Calculated properties

Compound; Space group; Case; Method; Remark; Result; observed
NiPd2Zn; Fm-3m; double counting: fixed, bands: r2scan, kelvin: 600; r²SCAN+DMFT at 600 K with a fixed double counting; -; magnetic-ion share of the DMFT DOS at the gap edge where that share is smaller (0 if gapless or if a wide band sets the gap) 0.00 %; -
Ti3NbIr2; Cmmm; -; r²SCAN; -; "main component Vzz of the EFG tensor at Nb -5.33 ×10²¹ V/m²; asymmetry parameter of the electric field gradient at Nb 0.25; absolute value of eQV_zz/h at the niobium nucleus 41.3 MHz; highest nuclear quadrupole resonance frequency of niobium 6.84 MHz"; -
RbTlGeI4; I4mm; -; r²SCAN+rVV10 shifted to the HSE06 gap; -; "long-wavelength refractive index 2.69; ε∞ 7.23; RI at 589 nm 2.91; long-wavelength birefringence 0.469; birefringence Δn at 589 nm 0.482; direct absorption edge (α = 1 μm⁻¹) 1.18 eV"; -
Mn3CrO6; R-3; at 600 kelvin; r²SCAN+U; -; "frequency below which phonons contribute 50% of κL in 100 nm grains 85 cm-1; frequency below which phonons contribute 90% of κL in 100 nm grains 265 cm-1"; -
defect pyrochlore CsFe2F6; Pnma; -; r²SCAN+U; -; "occupation n_5p per Cs atom 6.0; Cs 5p-band center vs. VBM (occupied states) -7.88 eV; occupation n_3d per Fe atom 5.8; Fe 3d-band center vs. VBM (occupied states) -5.49 eV; occupation n_2p per F atom 5.7; F 2p-band center vs. VBM (occupied states) -5.23 eV"; -
Pb4Cd2TeSSe4; C2; (100) in-plane biaxial strain of +1.6%; r²SCAN; -; "E_strained − E_unstrained 2.778 meV per atom; direction-averaged in-plane stress σip (positive for tension) 1.022 GPa"; -
HfFeNi4; F-43m; -; r²SCAN; -; "d ln μ/d ln V of the magnetic moment μ 0.60; bulk modulus under hydrostatic loading 198 GPa"; -
HfCo2Si2; I4/mmm; -; r²SCAN; -; "absorption cross section per unit volume of a small sphere in water from 400 to 700 nm 17 μm²/μm³; absorption cross section per unit volume of a small sphere in water from 700 to 1350 nm 6.3 μm²/μm³"; -
rock-salt NaCl; -; -; r²SCAN; -; "wavenumber of the most intense infrared band 174 cm-1; absolute infrared intensity of the most intense band 244 km/mol; sum of infrared (IR) band intensities 244 km/mol; max. polar LO freq. 262 cm-1"; zone-centre LO phonon = 265 cm⁻¹
CaZn3O4; Cm; zinc interstitial (Zn_i); r²SCAN with HSE06 band edges; further charges may be stable; "(+2/+1) charge transition level above the VBM 2.85 eV; (+2/+1) charge transition level below the CBM 0.17 eV; (+1/0) charge transition level above the VBM 2.98 eV; (+1/0) charge transition level below the CBM 0.04 eV"; -
Zn3TeSe2; Cc; -; r²SCAN+rVV10; -; "Pugh ratio (K/G) 2.20; longitudinal acoustic velocity 4.25 km s⁻¹; transverse wave speed cT 2.26 km s⁻¹; mean sound velocity vm 2.53 km s⁻¹; Debye temperature θD 260 K; κL,min 0.58 W/m·K"; -
GaNpCl4; R-3m; -; r²SCAN+rVV10; -; "magnitude of ms(Np) with SOC 3.57 Bohr magnetons; net μ_spin (SOC) 3.88 μB per formula unit"; -
PrTl; Pm-3m; -; r²SCAN; -; "Re εr at 633 nm wavelength -5.1; ε2 at 633 nm 25"; -
Cs2SrV4O12; P4/mmm; -; r²SCAN; -; ΔEf -2.70 eV/atom; -
Co2TiSi; Fm-3m; double counting: fixed, bands: pbesol, kelvin: 600; PBEsol+DMFT at 600 K with a fixed double counting, paramagnetic; -; "DMFT gap in the paramagnetic phase 0.0 eV; m*/m_DFT from DMFT 1.85; DMFT Sommerfeld coefficient per mole of formula units 21.9 mJ/(mol K²); largest screened local moment along one axis from paramagnetic DMFT 0.46 Bohr magnetons; largest equal-time local moment along one axis in DMFT 1.57 Bohr magnetons"; -
Cd2ZnSe3; Imm2; -; r²SCAN+rVV10; -; "main component Vzz of the EFG tensor at Cd -1.35 ×10²¹ V/m²; asymmetry parameter of the electric field gradient at Cd 0.14; main component Vzz of the EFG tensor at Zn -0.89 ×10²¹ V/m²; asymmetry parameter of the electric field gradient at Zn 0.99; absolute value of eQV_zz/h at the zinc nucleus 2.61 MHz; highest nuclear quadrupole resonance frequency of zinc 0.693 MHz"; -